Simulation summary

Task: estimate the DFT (r2SCAN) result for MoRh in P2/m, No. 10.
Answer: avg. NN distance at the Mo site (12 neighbors) 2.735 Å